DFT results

According to PBEsol, PdNi3 [P4/mmm] has a unit-cell parameter a of 2.574 Å, a lattice constant c of 6.949 Å, a crystal density of 10.19 g/cm³, an average nearest-neighbor distance ⟨dNN⟩ of 2.463 Å and a minimum interatomic distance of 2.426 Å.
According to r2SCAN, ScZn3InO6 [R3m] (under 8 GPa pressure) has a unit-cell parameter a of 3.311 Å, a lattice constant c of 41.09 Å, a crystal density of 5.770 g/cm³, an average nearest-neighbor distance ⟨dNN⟩ of 1.959 Å, a shortest bond length from O to its first coordination sphere of 1.910 Å and a distance from oxygen to the furthest atom in its first coordination sphere of 2.169 Å.
According to r2SCAN, MgZn6S3Te4 [Cm] has a unit-cell parameter a of 17.92 Å, a unit-cell parameter b of 12.44 Å and a lattice constant c of 10.12 Å.
At the r2SCAN level, ordered Sc0.5Al0.5N [Cm] shows a unit-cell parameter a of 13.22 Å, a unit-cell parameter b of 3.053 Å, a lattice constant c of 6.103 Å, a crystal density of 4.154 g/cm³, an average nearest-neighbor distance ⟨dNN⟩ of 2.055 Å and a lattice angle β of the conventional cell of 103.3 deg.
According to r2SCAN, Ag2GaBSSe3 [P1] (+2% biaxial strain in the (001) plane) has a unit-cell parameter a of 5.844 Å, a unit-cell parameter b of 6.026 Å, a lattice constant c of 6.380 Å, a crystal density of 5.536 g/cm³, an average nearest-neighbor distance ⟨dNN⟩ of 2.196 Å and a shortest bond length from Ag to its first coordination sphere of 2.502 Å.
At the r2SCAN+D3(BJ) level, Tl2O2ClI [Pmm2] shows a unit-cell parameter a of 3.838 Å, a unit-cell parameter b of 4.163 Å, a lattice constant c of 8.859 Å, a crystal density of 7.075 g/cm³, an average nearest-neighbor distance ⟨dNN⟩ of 2.401 Å and a shortest bond length from O to its first coordination sphere of 2.204 Å.
According to r2SCAN, HfNb2O7 [Pa-3] (under 4 GPa pressure) has a unit-cell parameter a of 8.810 Å, a crystal density of 4.627 g/cm³, an average nearest-neighbor distance ⟨dNN⟩ of 1.846 Å, a shortest bond length from Hf to its first coordination sphere of 2.042 Å, a distance from hafnium to the furthest atom in its first coordination sphere of 2.042 Å and a ΔV/V0 of -12.06 %.
At the r2SCAN+D3(BJ) level, YSnSe2O [P4/nmm] shows a unit-cell parameter a of 3.864 Å and a lattice constant c of 14.90 Å.
At the r2SCAN+D3(BJ) level, ZrSnPtS6 [P3m1] shows a unit-cell parameter a of 3.620 Å and a lattice constant c of 16.95 Å.
At the r2SCAN level, Cd2Hg2STe3 [P3m1] shows a unit-cell parameter a of 4.534 Å and a lattice constant c of 14.82 Å.
At the r2SCAN level, NaAlPo2 [I4/mcm] shows a unit-cell parameter a of 8.508 Å, a lattice constant c of 7.041 Å, a crystal density of 6.099 g/cm³, an average nearest-neighbor distance ⟨dNN⟩ of 2.941 Å and a mean interatomic distance between polonium and its 2 nearest neighbouring atoms of 2.748 Å.
According to HSE06, Ca2ZnC3N6 [C2/m] (under 16 GPa pressure) has a unit-cell parameter a of 5.696 Å, a unit-cell parameter b of 10.01 Å, a lattice constant c of 4.790 Å, a crystal density of 3.317 g/cm³, an average nearest-neighbor distance ⟨dNN⟩ of 1.466 Å and a mean distance between the calcium site and the 6 closest atoms of 2.320 Å.